According to r2SCAN+D4, GaSiSe (R$\bar{3}$m) has a formation energy of -0.45 eV per atom. At the optB88-vdW level, ZnLi$_3$Ir$_8$Ge$_4$ (I4/mmm) (remark: doubtful: it includes the strain energy of another functional's geometry) shows a formation energy of -0.15 eV per atom. According to WC, AlPd$_2$LaMg (P4/nmm) (remark: doubtful: it includes the strain energy of another functional's geometry) has a formation energy of -0.73 eV per atom. According to r2SCAN+rVV10, URbCs$_2$S$_4$ (P2/m) has a formation energy of -1.57 eV per atom. According to PBEsol, chalcopyrite MgGeSb$_2$ has a formation energy of -0.04 eV per atom. According to r2SCAN, RuTcV$_4$ (Cmmm) has a formation energy of -0.40 eV per atom. At the r2SCAN level, a random mixed crystal of Sc$_{0.25}$Mn$_{0.75}$IrSi (Pnma) shows a formation energy of -0.83 eV per atom. According to r2SCAN, K3Li(SeO3)2 (P-3m1) has a formation energy of -1.59 eV per atom. According to r2SCAN, Sr$_2$LiNSe (P4/mmm) has a formation energy of -1.31 eV per atom. At the r2SCAN+rVV10 level, Li$_4$IBrCl$_2$ (Pmn2$_1$) shows a formation energy of -1.81 eV per atom. At the r2SCAN level, Pd$_8$Mn$_2$Nb (C2/m) shows a formation energy of -0.40 eV per atom. At the HSE06+D3(BJ) level, W3MoS7Te (P3m1) (remark: doubtful: it includes the strain energy of another functional's geometry) shows a formation energy of -0.85 eV per atom. At the r2SCAN+rVV10 level, Cs2SeBr2Cl4 (I4/mmm) shows a formation energy of -1.33 eV per atom. At the HSE06 level, CuRh$_3$ (I4/mmm) (remark: doubtful: it includes the strain energy of another functional's geometry) shows a formation energy of 0.08 eV per atom. According to r2SCAN+SOC, PtHf$_3$Se$_8$ (P$\bar{3}$m1) (remark: doubtful: it includes the strain energy of another functional's geometry) has a formation energy of -1.27 eV per atom. According to r2SCAN, Pt$_2$Co (Immm) has a formation energy of -0.10 eV per atom.